Simulation summary

BaIrCuZn in R3m / GGA-PBEsol / elastic constant C13: 23.08 GPa / elastic constant C33: 104.8 GPa / elastic constant C44: 11.20 GPa / Poisson's ratio (Hill average): 0.334 / longitudinal speed of sound in a polycrystal: 3.482 km/s / transverse speed of sound in a polycrystal: 1.738 km/s
YAgAs in P-6m2 / GGA-PBEsol / elastic constant C13: 43.68 GPa / elastic constant C33: 126.0 GPa / elastic constant C44: 47.00 GPa / Drude plasma energy (mean over directions): 4.000 eV / Drude plasma energy (in the basal plane): 4.044 eV / Drude plasma energy (along c): 3.911 eV
ordered Mg0.25Zn0.75S0.5Te0.5 in R3m / LDA / elastic constant C13: 38.31 GPa / elastic constant C33: 112.7 GPa / elastic constant C44: 6.67 GPa / Poisson's ratio (Hill average): 0.381 / longitudinal speed of sound in a polycrystal: 4.121 km/s / transverse speed of sound in a polycrystal: 1.808 km/s
LaEuPo2 in P4/mmm / HSEsol / elastic constant C13: 9.22 GPa / elastic constant C33: 118.2 GPa / elastic constant C44: 13.35 GPa / largest spin moment on one atom: 6.988 μB / Poisson's ratio (Hill average): 0.276 / longitudinal speed of sound in a polycrystal: 3.082 km/s
ordered Sr0.5Ca0.5O in R-3m / AM05 / elastic constant C13: 55.74 GPa / elastic constant C33: 193.3 GPa / elastic constant C44: 70.16 GPa / Poisson's ratio (Hill average): 0.225 / longitudinal speed of sound in a polycrystal: 6.657 km/s / transverse speed of sound in a polycrystal: 3.967 km/s
ZnIn2Se4 in P-42m / HSE / elastic constant C13: 28.36 GPa / elastic constant C33: 51.83 GPa / elastic constant C44: 29.15 GPa / Poisson's ratio (Hill average): 0.264 / longitudinal speed of sound in a polycrystal: 3.522 km/s / transverse speed of sound in a polycrystal: 1.996 km/s
Al2NP in P-4m2 / PBEsol+D4 / elastic constant C13: 104.6 GPa / elastic constant C33: 146.6 GPa / elastic constant C44: 70.29 GPa / Poisson's ratio (Hill average): 0.295 / Vickers hardness (empirical estimate): 9.370 GPa / longitudinal speed of sound in a polycrystal: 8.665 km/s